Simulation summary

Formula & Space group & Functional & Result \\
\hline
LiNiPO4 & Cmcm & r2SCAN+U & RMS atomic displacement (Li, a axis, 298 K) 0.155 Å; root mean square displacement (RMSD) of Li along the crystallographic b axis at 298 K 0.103 Å; root-mean-square displacement of lithium along the c axis at 298 K 0.095 Å; RMS atomic displacement (Ni, a axis, 298 K) 0.073 Å; root mean square displacement (RMSD) of Ni along the crystallographic b axis at 298 K 0.064 Å; root-mean-square displacement of nickel along the c axis at 298 K 0.066 Å \\
Ba1 La1 N7 Si4 & P6$_{3}$mc & r2SCAN meta-GGA & root-mean-square displacement of nitrogen along the c axis at 298 K 0.074 Å; r.m.s. amplitude of thermal vibration of N transverse to the c-axis at T = 298 K 0.083 Å \\
Ag3 La1 S3 & R$\bar{3}$ & r2SCAN meta-GGA & root-mean-square displacement of silver along the c axis at 298 K 0.152 Å; r.m.s. amplitude of thermal vibration of Ag transverse to the c-axis at T = 298 K 0.156 Å; root-mean-square displacement of lanthanum along the c axis at 298 K 0.096 Å; r.m.s. amplitude of thermal vibration of La transverse to the c-axis at T = 298 K 0.094 Å; root-mean-square displacement of sulfur along the c axis at 298 K 0.110 Å; r.m.s. amplitude of thermal vibration of S transverse to the c-axis at T = 298 K 0.110 Å \\
HgWO4 & C2/c & r2SCAN meta-GGA & RMS atomic displacement (O, a axis, 298 K) 0.103 Å; root mean square displacement (RMSD) of O along the crystallographic b axis at 298 K 0.108 Å; root-mean-square displacement of oxygen along the c axis at 298 K 0.106 Å \\
ScTaO4 & Pnc2 & r2SCAN meta-GGA & RMS atomic displacement (Sc, a axis, 298 K) 0.064 Å; root mean square displacement (RMSD) of Sc along the crystallographic b axis at 298 K 0.067 Å; root-mean-square displacement of scandium along the c axis at 298 K 0.068 Å; RMS atomic displacement (Ta, a axis, 298 K) 0.055 Å; root mean square displacement (RMSD) of Ta along the crystallographic b axis at 298 K 0.055 Å; root-mean-square displacement of tantalum along the c axis at 298 K 0.058 Å \\
Cr1 N2 & P$\bar{6}$m2 & r2SCAN meta-GGA & root-mean-square displacement of chromium along the c axis at 298 K 0.036 Å; r.m.s. amplitude of thermal vibration of Cr transverse to the c-axis at T = 298 K 0.041 Å; root-mean-square displacement of nitrogen along the c axis at 298 K 0.044 Å; r.m.s. amplitude of thermal vibration of N transverse to the c-axis at T = 298 K 0.054 Å \\
La2 Se4 Sr1 & I$\bar{4}$2d & r2SCAN+rVV10 & root-mean-square displacement of strontium along the c axis at 298 K 0.103 Å; r.m.s. amplitude of thermal vibration of Sr transverse to the c-axis at T = 298 K 0.092 Å; root-mean-square displacement of lanthanum along the c axis at 298 K 0.085 Å; r.m.s. amplitude of thermal vibration of La transverse to the c-axis at T = 298 K 0.090 Å; root-mean-square displacement of selenium along the c axis at 298 K 0.091 Å; r.m.s. amplitude of thermal vibration of Se transverse to the c-axis at T = 298 K 0.092 Å \\
Cl7 Mo2 O2 Tl1 & Pmmn & r2SCAN+U+rVV10 & RMS atomic displacement (O, a axis, 298 K) 0.196 Å; root mean square displacement (RMSD) of O along the crystallographic b axis at 298 K 0.163 Å; root-mean-square displacement of oxygen along the c axis at 298 K 0.154 Å; RMS atomic displacement (Cl, a axis, 298 K) 0.150 Å; root mean square displacement (RMSD) of Cl along the crystallographic b axis at 298 K 0.158 Å; root-mean-square displacement of chlorine along the c axis at 298 K 0.176 Å \\
Ge1 S1 Se3 Zr1 & Cmc2$_{1}$ & r2SCAN+rVV10 & RMS atomic displacement (Zr, a axis, 298 K) 0.072 Å; root mean square displacement (RMSD) of Zr along the crystallographic b axis at 298 K 0.100 Å; root-mean-square displacement of zirconium along the c axis at 298 K 0.091 Å; RMS atomic displacement (Ge, a axis, 298 K) 0.090 Å; root mean square displacement (RMSD) of Ge along the crystallographic b axis at 298 K 0.114 Å; root-mean-square displacement of germanium along the c axis at 298 K 0.095 Å \\
Ba1 O15 V10 & Cmce & r2SCAN+U & RMS atomic displacement (Ba, a axis, 298 K) 0.097 Å; root mean square displacement (RMSD) of Ba along the crystallographic b axis at 298 K 0.094 Å; root-mean-square displacement of barium along the c axis at 298 K 0.092 Å; RMS atomic displacement (V, a axis, 298 K) 0.059 Å; root mean square displacement (RMSD) of V along the crystallographic b axis at 298 K 0.059 Å; root-mean-square displacement of vanadium along the c axis at 298 K 0.058 Å \\
Rb2CuVS4 & Fddd & r2SCAN+rVV10 & RMS atomic displacement (V, a axis, 298 K) 0.088 Å; root mean square displacement (RMSD) of V along the crystallographic b axis at 298 K 0.113 Å; root-mean-square displacement of vanadium along the c axis at 298 K 0.118 Å; RMS atomic displacement (S, a axis, 298 K) 0.112 Å; root mean square displacement (RMSD) of S along the crystallographic b axis at 298 K 0.140 Å; root-mean-square displacement of sulfur along the c axis at 298 K 0.141 Å \\
Bi1 Ru1 Te1 & P2$_{1}$/c & r2SCAN meta-GGA & RMS atomic displacement (Te, a axis, 298 K) 0.066 Å; root mean square displacement (RMSD) of Te along the crystallographic b axis at 298 K 0.064 Å; root-mean-square displacement of tellurium along the c axis at 298 K 0.065 Å \\
Mn1 Pt1 Se4 & C2/m & r2SCAN+rVV10 & RMS atomic displacement (Se, a axis, 298 K) 0.106 Å; root mean square displacement (RMSD) of Se along the crystallographic b axis at 298 K 0.089 Å; root-mean-square displacement of selenium along the c axis at 298 K 0.090 Å \\